Simulation summary

Calculations on Cl4 Pu1 [I4_1/amd, no. 141] with time-dependent LDA yield a main EELS peak energy (TDDFT) of 21.9 eV.
With r2SCAN+U, we obtain for Co2 Cs3 O5 [P2_12_12_1, no. 19] a calculated density of 5.00 g/cm^3 and a signed distance to the hull of all other phases (positive above) of 74 meV/atom.